Fr2LiTlCl6 in Fm-3m / HSE06 / calculated lowest direct bandgap 2.86 eV / calculated SOC-corrected band gap 2.84 eV / calculated minimum vertical band gap in the presence of SOC 2.84 eV
UO₄H₂ in Pbca / HSE06 / calculated lowest direct bandgap 4.74 eV / calculated SOC-corrected band gap 4.26 eV / calculated minimum vertical band gap in the presence of SOC 4.32 eV
CsAsTe in I-4 / HSE06 / calculated lowest direct bandgap 2.10 eV / calculated SOC-corrected band gap 1.82 eV
ordered InBr₀.₅Cl₀.₅ in Pmc2₁ / HSE06 / calculated lowest direct bandgap 2.16 eV / calculated SOC-corrected band gap 1.46 eV
ZnCeTlTe₃ in Cmcm / HSE06 / calculated lowest direct bandgap 2.24 eV
Rb₂SiTe₂S in P-1 / HSE06 / calculated lowest direct bandgap 2.73 eV / calculated SOC-corrected band gap 2.61 eV / calculated minimum vertical band gap in the presence of SOC 2.61 eV
C₁₄H₈Br₂ in P2₁ / HSE06 / calculated lowest direct bandgap 3.68 eV / calculated SOC-corrected band gap 3.60 eV
VBa₃BS₇ in Pnma / r²SCAN+rVV10 / calculated lowest direct bandgap 1.49 eV
Ga₂Po₅ in I4/m / HSE06 / calculated lowest direct bandgap 1.01 eV / calculated SOC-corrected band gap 0.52 eV / calculated minimum vertical band gap in the presence of SOC 0.62 eV
C₄H₄N₄O₂ in Pccn / r²SCAN+rVV10 / calculated lowest direct bandgap 2.68 eV
KVO₂(SeO₄)·3H₂O in P2₁ / HSE06 / calculated lowest direct bandgap 4.60 eV / calculated SOC-corrected band gap 4.59 eV
MnGe2Se4 in Pnma / HSE06 / calculated lowest direct bandgap 1.52 eV
ZnBiNaTe₃ in P2₁/m / r²SCAN+rVV10 / calculated lowest direct bandgap 1.88 eV / calculated SOC-corrected band gap 0.89 eV
OsAlBaO₆ in P312 / HSE06 / calculated lowest direct bandgap 1.87 eV
BiMg₂O₆P in Cmcm / r2SCAN / calculated lowest direct bandgap 4.30 eV / calculated SOC-corrected band gap 3.84 eV
BaCa₆O₁₇P₄ in R-3m / GW (G₀W₀@r²SCAN) / calculated lowest direct bandgap 7.22 eV / Z(VBM) 0.78 / CBM quasiparticle weight Z 0.87 / calculated SOC-corrected band gap 7.21 eV / calculated minimum vertical band gap in the presence of SOC 7.21 eV
Fr₂NaCmI₆ in Fm-3m / r²SCAN+rVV10 / calculated lowest direct bandgap 2.90 eV / calculated SOC-corrected band gap 2.45 eV
RaCe2MnS5 in I4/mcm / HSE06 / calculated lowest direct bandgap 2.30 eV
Pb2MnO4 in P-421c, on the r2SCAN+U structure / LC-ωPBE / calculated lowest direct bandgap 7.52 eV
SnHgBaTe₄ in P4/nbm / r²SCAN+rVV10 / calculated lowest direct bandgap 0.68 eV
Bi₄Ca₂Sr₃ in P2₁/c / HSE06 / calculated lowest direct bandgap 0.48 eV / calculated SOC-corrected band gap 0.23 eV / calculated minimum vertical band gap in the presence of SOC 0.36 eV
CuBO₃ in R-3c / HSE06 / calculated lowest direct bandgap 2.42 eV
AlSrF₅ in C2/c / HSE06 / calculated lowest direct bandgap 9.30 eV / calculated SOC-corrected band gap 9.30 eV
ordered Mg₀.₅Zn₀.₅S in P-4m2 / r2SCAN / calculated lowest direct bandgap 3.23 eV